First-principles data

crystal & space group & system & functional & result \\
\hline
Fe$_{2}$Ni$_{5}$Ga & No. 69 & - & r2SCAN meta-GGA & average atomic basin volume of iron from Bader analysis 10.5 Å3; average atomic basin volume of nickel from Bader analysis 11.4 Å3; average atomic basin volume of gallium from Bader analysis 11.4 Å3 \\
ordered Ca$_{2}$NCl$_{0.5}$I$_{0.5}$ & No. 187 & at a pressure of 2 GPa & HSE06 hybrid DFT & calculated energy gap 3.4 eV \\